Simulation summary

formula  space group  functional  distance to the convex hull [meV atom⁻¹]  cohesive energy of the solid [eV/atom]  crystallographic density D_x [g/cc]  formation energy with SOC [eV/atom]
Ca2CdTeO6  P21/c  DFT (r2SCAN)  0.0  4.64  5.40  -2.178